Simulation summary

VMgSrF<sub>6</sub> [No. 163] by r2SCAN+U → calculated least direct gap 2.57 eV
URb<sub>2</sub>I<sub>4</sub>Cl<sub>2</sub> [No. 12] by DFT-HSE06 → calculated least direct gap 2.46 eV
melilite-type MgBa<sub>2</sub>Ge<sub>2</sub>O<sub>7</sub> by DFT-HSE06 → calculated least direct gap 5.65 eV, calculated band gap with spin-orbit coupling 5.51 eV
Pr<sub>2</sub>SrSi<sub>2</sub>S<sub>8</sub> [No. 9] by DFT-HSE06 (remark: 4f levels left out) → calculated least direct gap 3.73 eV, calculated band gap with spin-orbit coupling 3.69 eV